First-principles data

Calculations on chalcopyrite BeSiP2 with DFT-r2SCAN yield a principal EFG component Vzz at the Be site of 0.00 ×10²¹ V/m², a principal EFG component Vzz at the Si site of 0.078 ×10²¹ V/m², an asymmetry parameter of the electric field gradient at Si of 0.00, a principal EFG component Vzz at the P site of -6.57 ×10²¹ V/m² and an asymmetry parameter of the electric field gradient at P of 0.79.

Calculations on CdInO(AsO4) (C2/c, #15) with DFT-r2SCAN yield a principal EFG component Vzz at the As site of 2.38 ×10²¹ V/m², an asymmetry parameter of the electric field gradient at As of 0.92, a size of the As NMR quadrupolar coupling CQ of 17.9 MHz and a highest As NQR frequency of 10.1 MHz.

With r2SCAN+rVV10, we obtain for Na3CeBi3Se8 (R-3m, #166) a principal EFG component Vzz at the Na site of -0.096 ×10²¹ V/m², an asymmetry parameter of the electric field gradient at Na of 0.80, a size of the Na NMR quadrupolar coupling CQ of 0.242 MHz, a highest Na NQR frequency of 0.134 MHz, a principal EFG component Vzz at the Ce site of 3.03 ×10²¹ V/m² and an asymmetry parameter of the electric field gradient at Ce of 0.00.

Calculations on Y6GeSe3S2 (C2/m, #12) with DFT-r2SCAN yield a principal EFG component Vzz at the S site of 0.50 ×10²¹ V/m², an asymmetry parameter of the electric field gradient at S of 0.06, a size of the S NMR quadrupolar coupling CQ of 0.835 MHz and a highest S NQR frequency of 0.418 MHz.

With DFT-r2SCAN, we obtain for ScMn6Al6 (Imm2, #44) a principal EFG component Vzz at the Sc site of 0.87 ×10²¹ V/m², an asymmetry parameter of the electric field gradient at Sc of 0.38, a size of the Sc NMR quadrupolar coupling CQ of 4.65 MHz and a highest Sc NQR frequency of 0.980 MHz.

Calculations on Mg2Ta2Ir3 (R-3m, #166) with DFT-r2SCAN yield a principal EFG component Vzz at the Mg site of -1.33 ×10²¹ V/m², an asymmetry parameter of the electric field gradient at Mg of 0.00, a size of the Mg NMR quadrupolar coupling CQ of 6.40 MHz, a highest Mg NQR frequency of 1.92 MHz, a principal EFG component Vzz at the Ta site of 26.5 ×10²¹ V/m² and an asymmetry parameter of the electric field gradient at Ta of 0.00.

With DFT-r2SCAN, we obtain for AcPtAl4Si2 (P4/mmm, #123) a principal EFG component Vzz at the Ac site of 12.1 ×10²¹ V/m², an asymmetry parameter of the electric field gradient at Ac of 0.00, a principal EFG component Vzz at the Al site of 3.09 ×10²¹ V/m², an asymmetry parameter of the electric field gradient at Al of 0.47, a size of the Al NMR quadrupolar coupling CQ of 10.9 MHz and a highest Al NQR frequency of 3.16 MHz.

Calculations on Cu2ZnSnS4 (I-4) with DFT-r2SCAN yield a principal EFG component Vzz at the Zn site of -0.146 ×10²¹ V/m², an asymmetry parameter of the electric field gradient at Zn of 0.00, a size of the Zn NMR quadrupolar coupling CQ of 0.430 MHz, a highest Zn NQR frequency of 0.129 MHz, a principal EFG component Vzz at the Sn site of -0.64 ×10²¹ V/m² and an asymmetry parameter of the electric field gradient at Sn of 0.00.

Calculations on Mg4AgIn3 (P4/mmm, #123) with DFT-r2SCAN yield a principal EFG component Vzz at the Ag site of 3.33 ×10²¹ V/m² and an asymmetry parameter of the electric field gradient at Ag of 0.00.

Calculations on MgCrSnCl6 (Cc) with r2SCAN+U+rVV10 yield a principal EFG component Vzz at the Mg site of 0.60 ×10²¹ V/m², an asymmetry parameter of the electric field gradient at Mg of 0.19, a size of the Mg NMR quadrupolar coupling CQ of 2.91 MHz, a highest Mg NQR frequency of 0.866 MHz, a principal EFG component Vzz at the Cr site of -7.15 ×10²¹ V/m² and an asymmetry parameter of the electric field gradient at Cr of 0.19.

Calculations on Tl3U2VSe6 (C2/m, #12) with r2SCAN+rVV10 yield a principal EFG component Vzz at the V site of -1.41 ×10²¹ V/m², an asymmetry parameter of the electric field gradient at V of 0.68, a size of the V NMR quadrupolar coupling CQ of 1.78 MHz and a highest V NQR frequency of 0.363 MHz.

Calculations on TmPtSi (Pnma, #62) with DFT-r2SCAN yield a principal EFG component Vzz at the Si site of 2.57 ×10²¹ V/m² and an asymmetry parameter of the electric field gradient at Si of 0.16.

With DFT-r2SCAN, we obtain for Ca4MgAu (C2/c, #15) a principal EFG component Vzz at the Mg site of -0.60 ×10²¹ V/m², an asymmetry parameter of the electric field gradient at Mg of 0.15, a size of the Mg NMR quadrupolar coupling CQ of 2.89 MHz and a highest Mg NQR frequency of 0.864 MHz.

With DFT-r2SCAN, we obtain for MoCrRuPt (Pmmm, #47) a principal EFG component Vzz at the Mo site of 2.26 ×10²¹ V/m², a size of the Mo NMR quadrupolar coupling CQ of 1.20 MHz, a principal EFG component Vzz at the Cr site of -0.80 ×10²¹ V/m² and an asymmetry parameter of the electric field gradient at Cr of 0.52.

Calculations on LaCu4Ga8 (I4/mmm, #139) with DFT-r2SCAN yield a principal EFG component Vzz at the La site of 3.01 ×10²¹ V/m², an asymmetry parameter of the electric field gradient at La of 0.00, a size of the La NMR quadrupolar coupling CQ of 15.0 MHz, a highest La NQR frequency of 3.21 MHz, a principal EFG component Vzz at the Cu site of -1.79 ×10²¹ V/m² and an asymmetry parameter of the electric field gradient at Cu of 0.57.

Calculations on Th3Bi2N2 (C2/m) with r2SCAN+rVV10 yield a principal EFG component Vzz at the Bi site of 31.6 ×10²¹ V/m², an asymmetry parameter of the electric field gradient at Bi of 0.02, a size of the Bi NMR quadrupolar coupling CQ of 322 MHz, a highest Bi NQR frequency of 53.7 MHz, a principal EFG component Vzz at the N site of -0.85 ×10²¹ V/m² and an asymmetry parameter of the electric field gradient at N of 0.10.

With r2SCAN+rVV10, we obtain for SnGeOF2 (C2/m) a principal EFG component Vzz at the O site of -8.61 ×10²¹ V/m², an asymmetry parameter of the electric field gradient at O of 0.27, a size of the O NMR quadrupolar coupling CQ of 5.33 MHz, a highest O NQR frequency of 1.58 MHz, a principal EFG component Vzz at the F site of 10.2 ×10²¹ V/m² and an asymmetry parameter of the electric field gradient at F of 0.17.

With DFT-r2SCAN, we obtain for MnPd2Cu5 (Pbam, #55) a principal EFG component Vzz at the Mn site of 3.17 ×10²¹ V/m², an asymmetry parameter of the electric field gradient at Mn of 0.01, a size of the Mn NMR quadrupolar coupling CQ of 25.3 MHz, a highest Mn NQR frequency of 7.59 MHz, a principal EFG component Vzz at the Pd site of -1.34 ×10²¹ V/m² and an asymmetry parameter of the electric field gradient at Pd of 0.04.

With DFT-r2SCAN, we obtain for BiInV2O8 (P-3m1, #164) a principal EFG component Vzz at the Bi site of -32.0 ×10²¹ V/m², an asymmetry parameter of the electric field gradient at Bi of 0.00, a size of the Bi NMR quadrupolar coupling CQ of 326 MHz, a highest Bi NQR frequency of 54.4 MHz, a principal EFG component Vzz at the In site of -8.08 ×10²¹ V/m² and an asymmetry parameter of the electric field gradient at In of 0.00.

Calculations on VCrAlC (R3m, #160) with DFT-r2SCAN yield a principal EFG component Vzz at the V site of 1.07 ×10²¹ V/m², an asymmetry parameter of the electric field gradient at V of 0.91, a size of the V NMR quadrupolar coupling CQ of 1.34 MHz, a highest V NQR frequency of 0.262 MHz, a principal EFG component Vzz at the Cr site of -0.87 ×10²¹ V/m² and an asymmetry parameter of the electric field gradient at Cr of 0.86.

With DFT-r2SCAN, we obtain for WO3 (P4/nmm) a principal EFG component Vzz at the W site of 23.7 ×10²¹ V/m² and an asymmetry parameter of the electric field gradient at W of 0.00.

With DFT-r2SCAN, we obtain for Sr2GaSbO6 (Fm-3m, #225) a principal EFG component Vzz at the Sr site of 0.00 ×10²¹ V/m², a principal EFG component Vzz at the Ga site of 0.00 ×10²¹ V/m², a principal EFG component Vzz at the Sb site of 0.00 ×10²¹ V/m², a principal EFG component Vzz at the O site of 10.5 ×10²¹ V/m², an asymmetry parameter of the electric field gradient at O of 0.00 and a size of the O NMR quadrupolar coupling CQ of 6.52 MHz.

With DFT-r2SCAN, we obtain for Sc4Rh2PdCu (R-3m) a principal EFG component Vzz at the Cu site of 0.15 ×10²¹ V/m², an asymmetry parameter of the electric field gradient at Cu of 0.00, a size of the Cu NMR quadrupolar coupling CQ of 0.807 MHz and a highest Cu NQR frequency of 0.404 MHz.

Calculations on YAu4Zn2Al (R-3m, #166) with DFT-r2SCAN yield a principal EFG component Vzz at the Y site of 0.83 ×10²¹ V/m², an asymmetry parameter of the electric field gradient at Y of 0.00, a principal EFG component Vzz at the Zn site of 3.76 ×10²¹ V/m², an asymmetry parameter of the electric field gradient at Zn of 0.00, a size of the Zn NMR quadrupolar coupling CQ of 11.1 MHz and a highest Zn NQR frequency of 3.33 MHz.